DFT results

| Formula | Space group | Method | Remark | Absorption onset (α = 1 μm⁻¹) [eV] |
|---|---|---|---|---|
| GeSiS4 | I-4 | r²SCAN+rVV10 with independent particles and HSE06's gap, where absorption reaches 1 per μm | by direct transitions alone, 0.44 eV above the indirect gap | 3.92 |